ZrHfGe$_{2}$O$_{8}$ (space group I-4, No. 82); DFT-PBE; volume of the conventional unit cell 256.8 Å³; number of formula units Z 2
MgAu2O4 (space group P2/m); DFT (r2SCAN); volume of the conventional unit cell 109.3 Å³; number of formula units Z 1; volume per atom 15.62 Å³
InAl2N3 (space group Cm); MACE-MPA-0 (machine-learned potential); volume of the conventional unit cell (24 atoms) 293.0 Å³
Ni$_{4}$Mn$_{4}$GeSi$_{3}$ (space group Pm, No. 6); DFT (r2SCAN); volume of the conventional unit cell 147.0 Å³; number of formula units Z 1